First-principles data

TaTiSi₂ [Pmmm] | DFT (PBE) | volume of the conventional unit cell (4 atoms): 61.13 Å³ | volume per atom: 15.28 Å³
MgCd₃Ge₈ [R-3m] | hybrid DFT (HSE06) | volume of the conventional unit cell (hexagonal axes): 803.5 Å³ | number of formula units Z: 3
Mg6B14O26(SO4) [R3] | DFT (r2SCAN) | cell volume V (hexagonal axes, 153 atoms): 1365 Å³
K₂AgTlI₄ [P2/m] | PET-OMat-S (machine-learned potential) | unit-cell volume (Z = 1): 346.4 Å³
Pu₂SOH₂ [P-4m2] | SevenNet-l3i5 (machine-learned potential) | volume of the conventional unit cell: 95.02 Å³ | number of formula units Z: 1
TiCoGe [P6₃mc] | PET-OMat-S (machine-learned potential) | volume of the conventional unit cell (6 atoms): 84.64 Å³
Cs₂HfSBr₄ [P4/mmm] | r2SCAN+rVV10 | unit-cell volume (Z = 1): 292.2 Å³
YCuO₃ [R-3c] | HSEsol | volume of the unit cell (hexagonal axes): 308.5 Å³ | number of atoms in the cell: 30
TiOCl2 [Immm] | r2SCAN+D4 | volume of the unit cell: 154.7 Å³ | number of atoms in the cell: 8 | volume per atom: 19.34 Å³
BaNd₂ZnO₅ [I4/mcm] | r2SCAN+rVV10 | volume of the conventional unit cell (36 atoms): 523.8 Å³
CsAgHfF6 [P312] | DFT-LDA | unit cell volume: 178.5 Å³ | number of formula units Z: 1
beta-indium monoselenide [P6₃/mmc] | DFT (r2SCAN) | volume of the conventional unit cell (Z = 4): 246.9 Å³
RuBrF₄ [P1] | r2SCAN+rVV10 | unit cell volume: 220.9 Å³ | number of formula units Z: 2
LiAgTa₂S₆ [R3] | DFT (r2SCAN) | volume of the unit cell (hexagonal axes, 30 atoms): 595.2 Å³ | volume per atom: 19.84 Å³
Ag₂GeSSe₂ [Cmc2₁] | PET-MAD-S 1.6 (machine-learned potential) | cell volume: 583.1 Å³ | number of formula units Z: 4
La6TiNbBi10 [P-31m] | DFT (r2SCAN) | unit-cell volume (18 atoms): 540.6 Å³
wurtzite indium phosphide [P6₃mc] | PBE+D3(BJ) | conventional cell volume: 103.2 Å³ | number of formula units Z: 2
SrMg₂Sb₂ [P-3m1] | DFT (r2SCAN) | cell volume: 151.9 Å³ | number of formula units Z: 1 | volume per atom: 30.39 Å³
ordered Mg₀.₈Zn₀.₂Te [R3m] | DFT (r2SCAN) | unit cell volume (hexagonal axes, 30 atoms): 981.5 Å³
La5Mg [P4/mmm] | DFT (r2SCAN) | volume of the unit cell: 218.2 Å³ | number of atoms in the cell: 6
perovskite CaCrO₃ | DFT (r2SCAN) | cell volume (Z = 4): 208.8 Å³
Heusler ScCu₂Ga [Fm-3m] | PET-OMAD-S (machine-learned potential) | unit-cell volume (Z = 4): 226.9 Å³
Au₅Sn [C2] | AM05 | unit-cell volume: 213.3 Å³ | number of formula units Z: 2
Ti₉Cd₂Tl₂Al₂C₅ [P-6m2] | r2SCAN+rVV10 | cell volume: 592.4 Å³ | number of formula units Z: 2 | volume per atom: 14.81 Å³